We ran HSE on the (100) face of MgLaCu2Al (I-4m2, tetragonal) (6.2 Å film) and found that its calculated electronic band gap is 0.00 eV.

We ran r²SCAN+U on MgCr3O9 (Cc, monoclinic) and found that its calculated electronic band gap is 0.89 eV.

When C12H12Cl4N2O2U (P-1, triclinic) is calculated with HSE, the calculated electronic band gap is 3.12 eV.

We ran HSE on DyAsTe (Pnma, orthorhombic) (remark: 4f levels left out) and found that its calculated electronic band gap is 0.59 eV.

We ran HSE on Cs2ThI5Cl (I4mm) and found that its calculated electronic band gap is 3.79 eV.

We ran HSE on ordered K0.5Na0.5Cl (R-3m, rhombohedral) and found that its calculated electronic band gap is 6.54 eV.

We ran PBEsol-1/2 on monoclinic HfO2 (P2_1/c, monoclinic) (on the r2SCAN structure) and found that its calculated electronic band gap is 6.24 eV. As measured, HfO2 (P21/c) has a band gap of 5.8 eV (monoclinic).

When MgSnBr4 (P2/m, monoclinic) is calculated with HSE, the calculated electronic band gap is 3.11 eV.

We ran HSE on CsSnBO3 (P2_13, cubic) and found that its calculated electronic band gap is 4.38 eV.

When Pd2VTe4 (C2/m, monoclinic) is calculated with HSE, the calculated electronic band gap is 0.00 eV.

We ran HSE on C6H12ClCuNO5 (Cc, monoclinic) and found that its calculated electronic band gap is 3.75 eV.

We ran r²SCAN+rVV10 on Ba2YAlTe5 (Cmc2_1, orthorhombic) and found that its calculated electronic band gap is 1.37 eV.

When Ti12CuNi3 (I4/mmm, tetragonal) is calculated with HSE, the calculated electronic band gap is 0.00 eV.

When Sc2NiSn2 (C2/m) is calculated with HSE, the calculated electronic band gap is 0.00 eV.

We ran HSE on HfTaCN (P3m1, trigonal) and found that its calculated electronic band gap is 0.00 eV.

We ran r²SCAN+D3(BJ) on ordered W0.25Mo0.75S1.5Se0.5 (Imm2, orthorhombic) (+5.4% shear strain between [001] and [100]) and found that its calculated electronic band gap is 0.81 eV.